First-principles data

| crystal | symmetry | theory | conventional cell volume [Å³] | number of formula units Z | volume per atom [Å³] |
|---|---|---|---|---|---|
| RbAlO₂ (rubidium aluminate) | Fd3̄m | PET-MAD-S 1.6 (machine-learned potential) | 515.6 | 8 | 16.11 |